DFT results

formula	space group	system	method	formation energy E_f [eV]
rhombohedral Bi6TeO12	R-3	neutral O vacancy (VO), 18f site at (0.04, 0.17, 0.88), O-rich conditions	DFT (r2SCAN)	2.39
Cu14ZnGe	Amm2	neutral Cu vacancy (site 3 of 7), 48-atom cell, from the pure elements	DFT (PBEsol)	1.17
tetragonal Ho5InTe4	I4/m	neutral Te vacancy (VTe), under tellurium-rich conditions	r²SCAN+rVV10	4.27
TaW3S5Se3	Cm	neutral S vacancy (site 5 of 5), 24-atom cell, from the pure elements	rVV10	3.41